1. rhombohedral CuAsO₃ (R-3, No. 148), hole transport: HSE06+SOC (remark: The holes are so heavy that they may hop rather than move in bands, which the calculation assumes) Seebeck coefficient at 300 K (doping 1e+18 per cm³) 819 μV/K, Seebeck coefficient at 300 K (doping 1e+19 per cm³) 620 μV/K, Seebeck coefficient at 300 K (doping 1e+20 per cm³) 422 μV/K, Seebeck coefficient at 300 K (doping 1e+21 per cm³) 224 μV/K
2. YMg2Ni (Cmcm): r2SCAN meta-GGA formation energy -0.21 eV/atom
3. Mg2V3O8 (C2/m), (100) surface, 4.9 Å film: HISS (remark: doubtful: this k-mesh is coarse for a metal) surface electron affinity 1.80 eV
4. trigonal Mg₂Al₂S₅ (P-3m1, No. 164), Li(Mg) center: r²SCAN+rVV10 with HSE06 band edges unpaired electrons (charge +1) 0.00, unpaired electrons (charge 0) 1, unpaired electrons (charge -1) 0.00
5. monoclinic Pd₈Sb₂Te (C2/m, No. 12): r2SCAN meta-GGA unscreened plasma energy of free electrons 3.75 eV, least unscreened plasma energy over polarisations 2.84 eV, plasmonic quality −ε1/ε2 at 633 nm 0.26, sunlight absorbed by an opaque piece 40 %, daylight through a 10 nm film 34 %, width of hyperbolic range 0.00 eV
6. trigonal Cu₆In₅AlO₁₂ (P-31m, No. 162), temperature: 300, grain: 50: Boltzmann equation in r²SCAN+U mean lattice thermal conductivity at 300 K by the Boltzmann equation in r2SCAN+U 15.40 W/(m K), lattice thermal conductivity in its worst direction at 300 K by the Boltzmann equation in r2SCAN+U 13.84 W/(m K), ratio of the best direction's lattice thermal conductivity to the worst's at 300 K by the Boltzmann equation in r2SCAN+U 1.17, mean width of the phonons, as a share of their frequency, at 300 K by the Boltzmann equation in r2SCAN+U 1.25 %, share of the lattice thermal conductivity that is tunnelling between modes at 300 K by the Boltzmann equation in r2SCAN+U 2.83 %, mean lattice thermal conductivity in r2SCAN+U at 300 K in grains of 50 nm 6.0 W/(m K)
7. rhombohedral BaSr₂As (R3m, No. 160): r²SCAN+rVV10 net magnetic moment 0.00 μB/atom
8. Ca8MgAu2 (C2/m): r2SCAN meta-GGA daylight through a 10 nm film 52 %, width of hyperbolic range 0.00 eV, mean interband ε2 from 800 to 2500 nm 38